Calculated properties

Q: What does PBE give for Mg4Pt4Ga (I4/mmm)?
A: The volume of the conventional unit cell (18 atoms) is 292.7 Å³ and the volume per atom is 16.26 Å³.

Task: estimate the r2SCAN+rVV10 result for TlSrCl3 (Cmcm).
Answer: volume of the conventional unit cell 604.8 Å³, number of formula units Z 4 and volume per atom 30.24 Å³

Task: estimate the r2SCAN+rVV10 result for Mg3O12Sr3Te2 (#230).
Answer: volume of the conventional unit cell (Z = 8) 2128 Å³ and volume per atom 13.30 Å³

Q: What does PBEsol give for C2SeSnV4 (#187)?
A: The volume of the conventional unit cell is 99.85 Å³ and the number of formula units Z is 1.

Task: estimate the r2SCAN+rVV10 result for Sr3InRhO6 (R-3c).
Answer: volume of the conventional unit cell (hexagonal axes, Z = 6) 906.8 Å³

Task: estimate the r²SCAN result for C2Li2O4 (#14).
Answer: volume of the conventional unit cell 153.8 Å³ and number of formula units Z 2

Task: estimate the r²SCAN result for AuIrMn2 (#129).
Answer: volume of the conventional unit cell (Z = 2) 119.9 Å³

Task: estimate the r²SCAN result for NbTi3 (#38).
Answer: volume of the conventional unit cell (Z = 2) 139.3 Å³